According to r2SCAN, a CaGe<sub>2</sub>/AlGaN<sub>2</sub>(0001) Schottky junction has an interface energy E<sub>int</sub> of 1.05 J/m^2.
According to r2SCAN, a ScIn<sub>3</sub>/AlN(000-1) Schottky junction has an interface energy E<sub>int</sub> of 1.46 J/m^2.
According to r2SCAN, an Ir/CdTe(110) Schottky junction has an interface energy E<sub>int</sub> of 1.54 J/m^2.
According to r2SCAN, Ir2Si on Si(110) has an interface energy E<sub>int</sub> of -0.16 J/m^2.
According to r2SCAN, a CoGa/AlGaN<sub>2</sub>(0001) Schottky junction has an interface energy E<sub>int</sub> of 1.06 J/m^2.
According to r2SCAN, a VNi<sub>2</sub>/H-terminated diamond(111) Schottky junction has an interface energy E<sub>int</sub> of 1.50 J/m^2.
According to r2SCAN, a Ti<sub>2</sub>Pd<sub>3</sub>/β-Ga<sub>2</sub>O<sub>3</sub>(-201) Schottky junction has an interface energy E<sub>int</sub> of -1.51 J/m^2.
At the r2SCAN level, an Ir/AlGaN<sub>2</sub>(0001) Schottky junction shows an interface energy E<sub>int</sub> of 1.41 J/m^2.
According to r2SCAN, Sr5Si3 on Si(110), with segregated Te has an interface energy E<sub>int</sub> of -0.08 J/m^2.
At the r2SCAN level, Nb5Si3 on Si(001), with segregated Ti shows an interface energy E<sub>int</sub> of 1.18 J/m^2.
At the r2SCAN level, ZrSi2 on Si(001), with segregated B shows an interface energy E<sub>int</sub> of 1.06 J/m^2.
At the r2SCAN level, an YGe/Si(001) Schottky junction shows an interface energy E<sub>int</sub> of 0.305 J/m^2.
At the r2SCAN level, a Ta<sub>2</sub>Ni/SiGe(110) Schottky junction shows an interface energy E<sub>int</sub> of 0.49 J/m^2.
According to r2SCAN, a Cr/BeTe(001) Schottky junction has an interface energy E<sub>int</sub> of 2.10 J/m^2.